DFT results

ordered LuGaSi0.5Ge1.5O7 (C2/m)
functional: AM05
remark: doubtful: it includes the strain energy of another functional's geometry
energy of mixing from Lu4SiGe3O14 and Ga4SiGe3O14 in the R-3m structure: -1.825 meV/atom